First-principles data

## SrMg3SnN4 (Cm)
r²SCAN results
remark: signs depend on the cell's orientation
piezoelectric tensor component e31: -0.28 C/m2
piezoelectric tensor component e32: -0.09 C/m2
piezoelectric tensor component e33: 0.00 C/m2
piezoelectric tensor component e35: 0.15 C/m2

## AlScSr2S5 (No. 36)
r²SCAN results
remark: signs depend on the cell's orientation
piezoelectric tensor component e15: 0.16 C/m2
piezoelectric tensor component e24: -0.01 C/m2
piezoelectric tensor component e31: 0.03 C/m2
piezoelectric tensor component e32: 0.24 C/m2
piezoelectric tensor component e33: 0.11 C/m2

## CaLaMnNbO6 (Pc)
r2SCAN+U and HSE06 results
remark: signs depend on the cell's orientation
piezoelectric tensor component e11: 0.25 C/m2
piezoelectric tensor component e12: -0.44 C/m2
piezoelectric tensor component e13: -0.05 C/m2
piezoelectric tensor component e15: 0.03 C/m2
piezoelectric tensor component e24: -0.14 C/m2
piezoelectric tensor component e26: -0.06 C/m2

## monoclinic Cu2SiS3
r²SCAN results
remark: signs depend on the cell's orientation
piezoelectric tensor component e31: 0.07 C/m2
piezoelectric tensor component e32: 0.02 C/m2
piezoelectric tensor component e33: 0.13 C/m2
piezoelectric tensor component e35: -0.02 C/m2

## V4CrCuO12 (No. 5)
r2SCAN+U and HSE06 results
remark: signs depend on the cell's orientation
piezoelectric tensor component e14: -0.06 C/m2
piezoelectric tensor component e16: -0.01 C/m2
piezoelectric tensor component e21: -0.18 C/m2
piezoelectric tensor component e22: 0.14 C/m2
piezoelectric tensor component e23: 0.04 C/m2
piezoelectric tensor component e25: -0.05 C/m2

## Pb2CuO4H4Cl2 (No. 99)
r2SCAN+rVV10 and HSE06 results
remark: signs depend on the cell's orientation
piezoelectric tensor component e15: 0.02 C/m2
piezoelectric tensor component e31: 0.07 C/m2
piezoelectric tensor component e33: 0.05 C/m2

## Cr2Ni3O8 (No. 20)
PBEsol+U results
remark: signs depend on the cell's orientation
piezoelectric tensor component e14: 0.46 C/m2
piezoelectric tensor component e25: -0.33 C/m2
piezoelectric tensor component e36: 0.07 C/m2

## RbBe2(BO3)F2 (R32)
r²SCAN results
remark: signs depend on the cell's orientation
piezoelectric tensor component e11: 0.01 C/m2
piezoelectric tensor component e14: -0.03 C/m2